According to PBEsol, Al₃Ir₂La₂ (C2/m, No. 12) has a cell volume V (Z = 2) of 284.8 Å³ and a volume per atom of 20.34 Å³. At the r2SCAN+D3(BJ) level, TiMo2SnS8 (P2/m) shows a unit cell volume of 238.9 Å³ and a number of atoms in the cell of 12. At the r2SCAN level, MnFeOs3 (Cmcm) shows a volume of the conventional unit cell of 265.4 Å³ and a number of atoms in the cell of 20. According to MACE-MPA-0+D3(BJ) (machine-learned potential), Ga₃In₃P₂SbAs₃ (P1, No. 1) has a volume of the conventional unit cell of 308.7 Å³, a number of atoms in the cell of 12 and a volume per atom of 25.73 Å³.